Computed values

Calculations on monoclinic FrTiPo₂ (C2/c) with hybrid DFT (HSE06) yield a calculated band gap of 1.83 eV.
Calculations on trigonal Sr₃P₂S₈ (P3̄m1) with hybrid DFT (HSE06) yield a calculated band gap of 2.67 eV.
Calculations on orthorhombic TaCu₆Al₅ (Cmmm) (+0.8% biaxial strain in the (001) plane) with hybrid DFT (HSE06) yield a calculated band gap of 0.00 eV.
Calculations on orthorhombic Tl₃WO₇ (Cmcm) with hybrid DFT (HSE06) yield a calculated band gap of 0.00 eV.
With DFT (r2SCAN), we obtain for NaBO2 (I-42d) a calculated band gap of 7.12 eV.
With r²SCAN+D3(BJ), we obtain for a 2D form of monoclinic MgPb₂I₆ (C2/m) (3 layers) a calculated band gap of 2.91 eV.
Calculations on tetragonal Ni₅PdPt₄ (P4/mmm) with DFT (r2SCAN) yield a calculated band gap of 0.00 eV.
With vdW-DF3-opt2, we obtain for tetragonal Y₃RuAu₂ (P4/mmm) a calculated band gap of 0.00 eV.
With DFT (r2SCAN), we obtain for VRhSi (Pnma) a calculated band gap of 0.00 eV.
With hybrid DFT (HSE06), we obtain for monoclinic NaCa₅O₆ (C2/m) a calculated band gap of 0.00 eV.
With hybrid DFT (HSE06), we obtain for orthorhombic ZrTiS₄ (Imma) a calculated band gap of 0.57 eV.
With hybrid DFT (HSE06), we obtain for monoclinic Sr₃MgGe₂O₈ (C2/c) a calculated band gap of 5.66 eV.
With r²SCAN+rVV10, we obtain for Sr2RhPd3Bi4 (P-4m2) a calculated band gap of 0.00 eV.
With hybrid DFT (HSE06), we obtain for tetragonal GaAl₄P₂As₃ (I4̄m2) (+1.5% uniaxial strain along [110]) a calculated band gap of 2.09 eV.
Calculations on monoclinic HfZrB (C2/m) with DFT (r2SCAN) yield a calculated band gap of 0.00 eV.
Calculations on rhombohedral SrRhF₆ (R3̄) with DFT (r2SCAN) yield a calculated band gap of 0.49 eV.